Computed values

DFT (r2SCAN) run on CuAlTeS [I212121] finished: index of refraction for a-polarized light = 2.720, refractive index for light polarized along the b axis = 2.708, n (E ∥ c) = 2.734
r2SCAN and r2SCAN+rVV10 run on monoclinic Al4(P2S6)3 [C2] finished: n for E ∥ (θ = 1° from z, φ = 0° from x) = 2.036, index of refraction for a-polarized light = 2.544, refractive index for light polarized along the b axis = 2.545
DFT (r2SCAN) run on LiTl3Mo2O8 [P63mc] finished: ordinary refractive index = 1.996, n (E ∥ c) = 1.972
DFT (r2SCAN) run on tetragonal RhSbO4 [I4_1md] finished: ordinary refractive index = 2.515, n (E ∥ c) = 2.735